First-principles data

compound & symmetry & system & functional & electronic heat capacity coefficient [mJ/(mol K²)] \\
\hline
Co3Pd2Pt3 & P3m1 & - & PBEsol+DMFT & 208.40 \\
hexagonal Co3N & - & +1.6% biaxial strain in (10-10), no Poisson relaxation & PBEsol+DMFT & 44.64 \\